Computed values

According to HSE, the Mg 2p3/2 core level of orthorhombic MgSiN2 (Pna21) has a binding energy from the valence band top of 47.59 eV.
At the MACE-MPA-0 (machine-learned potential) level, Ti4RuPd (P4/mmm, no. 123) shows an elastic constant C44 of 70.90 GPa, a Poisson's ratio (Hill average) of 0.330, a longitudinal speed of sound in a polycrystal of 5.999 km/s, a transverse speed of sound in a polycrystal of 3.024 km/s and an elastic Debye temperature of 403.6 K.
At the r²SCAN level, YBO2Te (Cmc21, no. 36) shows a gap slope with pressure of -60.0 meV/GPa, a calculated gap slope with log volume of 2.37 eV, a calculated least direct gap slope with log volume of 2.69 eV and a hydrostatic bulk modulus of 39.4 GPa.
At the r²SCAN level, RhSi3P2 (P1, no. 1) shows a strongest Raman line of 192 cm-1, a strongest Raman line percent of area of 31, a strongest Raman line efficiency of 15000 ×10⁻⁹ per cm per sr, a total Raman efficiency of 48000 ×10⁻⁹ per cm per sr and a mean electronic permittivity of 16.71.
At the r2SCAN on a learned potential's paths level, Zn vacancy diffusion in wurtzite zinc(II) selenide (ion charge: 2, path: the easiest) shows a migration barrier of 1.26 eV.
According to r²SCAN, SrAu4In (F-43m, no. 216) has a density of states within about 0.4 eV of the Fermi level of 0.469 states/eV per atom.
At the r2SCAN+rVV10 level, Fm-3m Cu(110) on top of Fm-3m SrS(100), coincidence cell 2 shows a shortest distance across of 2.41 Å and an interface dipole of 2.05 eV.
According to HLE17, TiAsPO6F2 (P3m1, no. 156) (remark: doubtful) has a mean electron mass of 1.48 m_e.
According to r2SCAN+rVV10, ethylene glycol (C2H6O2) has an energy of formation of -0.55 eV/atom.
According to r²SCAN, barium thiocyanate (C2/c, no. 15) has an energy of formation of -0.59 eV/atom.
According to r2SCAN+U, calcite-type vanadium(III) borate (01-18) (R-3c, no. 167) (O-terminated, with VBO beneath) has a surface energy of 1.37 J/m2.
At the HSE level, Ta3NbW2Pt2 (Pmm2) shows an energy of formation of -0.37 eV/atom.
According to r²SCAN, SnSi3C2Ge2 (Cm, no. 8) (6 GPa) has a lattice constant a of 11.12 Å, a lattice constant b of 3.120 Å, a lattice constant c of 7.102 Å, a density of 5.072 g/cm³, a mean distance to the nearest neighbour of 2.047 Å and a shortest distance from Ge to its first shell of neighbours of 2.313 Å.
At the r²SCAN level, the 119Sn Mössbauer spectrum of Y2FeSn2 (C2/m) shows a mean isomer shift against CaSnO3 or SnO2 of 1.75 mm/s.
According to r²SCAN, potassium magnesium trichloride (P4/mbm, no. 127) has a mean electron mass of 0.43 m_e.
According to HSE, BaTi2PbO6 (P4/mmm) has a calculated smallest direct gap of 3.205 eV.
According to HSE, NpPuBr5 (P21/m, no. 11) has a calculated least direct gap of 0.72 eV.
According to r2SCAN+rVV10, CsCu2NbTe4 (C2, no. 5) (temperature: 300) has a lattice thermal conductivity in its best direction at 300 K by the Boltzmann equation in r2SCAN of 0.99 W/(m K), a mean lattice thermal conductivity with one isotope of each element at 300 K by the Boltzmann equation in r2SCAN of 0.64 W/(m K), a share of the heat-carrying phonons' scattering that is by four-phonon collisions at 300 K by the Boltzmann equation in r2SCAN of 15.6 %, a free path beyond which half of the heat is carried at 300 K by the Boltzmann equation in r2SCAN of 14.7 nm, a lattice thermal conductivity along a at 300 K by the Boltzmann equation in r2SCAN of 0.33 W/(m K) and a lattice thermal conductivity along b at 300 K by the Boltzmann equation in r2SCAN of 0.99 W/(m K).
According to r²SCAN, Rb2Nb(IO3)6 (R-3, no. 148) has an electrons per atom (filled shells, O 2p) of 4.8 and a band centre from the valence band top (filled shells, O 2p) of -5.07 eV.
According to r2SCAN+rVV10, ScSbTe3 (Pnma, no. 62) (remark: without LO-TO splitting) has a top optical phonon of 255 cm-1.
According to r²SCAN, NbVMo2 (Fm-3m, no. 225) has a calculated band gap of 0.00 eV.
According to r2SCAN+U+rVV10, Tl2VBr6 (C2/m) has an energy above hull of 17 meV/atom, a density of 5.94 g/cm³ and a formation energy with spin-orbit coupling of -0.866 eV/atom.
According to GGA-PBEsol, YGa5AlN7 (R3m, no. 160) (keeping the YSc5AlN7 lattice) (remark: doubtful) has a hole mass (harmonic mean over directions) of 1.276 m_e.
According to r2SCAN+U and HSE06, MnAlW2O8 (Pc, no. 7) has an elastic constant (C46) of 4.7 GPa.